Calculated properties

EuFe4Cm3O12 (Pm)
functional: r2SCAN+U
energy above hull: 0.0 meV/atom
density: 9.21 g/cm³
net moment: 13 μB per formula unit
formation energy with spin-orbit coupling: -2.659 eV/atom